Computed values

With HSE06 with spin–orbit coupling, we obtain for sulphotsumoite (Bi3STe2) a undoped conductivity over relaxation time (a, 300 K) of 3.8 ×10¹⁸ per Ω m s, a undoped conductivity over relaxation time (a, 600 K) of 10 ×10¹⁸ per Ω m s and a undoped conductivity over relaxation time (a, 900 K) of 15 ×10¹⁸ per Ω m s. Calculations on GeSb in C2/m (at 300 K) with r²SCAN+rVV10 yield a lattice thermal conductivity (a) of 3.5 W/(m K), a lattice thermal conductivity (b) of 13 W/(m K) and a lattice thermal conductivity (c) of 4.3 W/(m K). Calculations on BaSrScNbO6 in Cm (+0.5% biaxial strain in the (001) plane) with r²SCAN yield a longest distance from Sr to its first shell of neighbours of 3.139 Å and a strain normal to the (001) plane of -0.339 %. Calculations on B2 WMo in Pm-3m with r²SCAN yield a permittivity at 633 nm (ε1) of 2.1 and a permittivity at 633 nm (ε2) of 24. Calculations on AsMgPSn in I212121 with HSE06 yield a calculated band gap of 1.71 eV. With PET-OMat-S (machine-learned potential), we obtain for the Ge2Y3(101) surface in P4/mbm (5.5-Å-thick slab) a surface energy of 1.21 J/m2. Calculations on the BrCsHgI2(010) surface in P21/m (10.1-Å-thick slab) with HISS (remark: doubtful: it includes the strain energy of another functional's geometry) yield a surface energy of 0.06 J/m2. With r²SCAN, we obtain for Al4Au3Zr2 in Cmce an absorption of a small sphere in water (400 to 700 nm) of 14 μm²/μm³ and an absorption of a small sphere in water (700 to 1350 nm) of 5.3 μm²/μm³. Calculations on BaEr4O17Si5 in P21/m with r²SCAN yield a hole mass (at 12° from [10−1]) of 11 m_e, a hole mass (along [101]) of 18 m_e and a hole mass (along b) of 20 m_e. Calculations on a film of Pbca HfO2(010) on P3221 SiO2(10-10) with r²SCAN+rVV10 yield a shortest distance across of 1.64 Å. Calculations on a film of Pm-3m HoTl(110) on Fd-3m Gd2Ti2O7(110) with r²SCAN+rVV10 (remark: this method failed a lab check: work of separation) yield a work of separation of 1.60 J/m². With HSE06, we obtain for CrHO8Se3 in Pnma a sizes of the largest moments within atomic spheres (Cr) of 2.45 μB. With r²SCAN, we obtain for Sr3PdAu2 in Cmmm a states at the Fermi level of 0.54 per eV per atom. Calculations on Co2Y5Zn in I4/mcm with r²SCAN (remark: With all its spins parallel, the crystal lies 55 meV per spin above this order in r2SCAN, which is far more than in the model. So its spins don't follow the model, and none of these values can be relied on) yield a mean spins within spheres (Co) of 1.27 μB. Calculations on LaWN2 in P4/mmm with PET-OMat-S (machine-learned potential) yield a volume of 14.5 Å³/atom. Calculations on DyEr2N4Sm in P2/m with r²SCAN yield a volume of 14.7 Å³/atom.